Within r2SCAN+rVV10, Sc2VTe5 (space group C2/m) is found to have a net spin moment of 0.00 μB per atom.
InZr$_2$Sc (space group I4/mmm, No. 139) was studied in r2SCAN, where its net spin moment equals 0.00 μB per atom.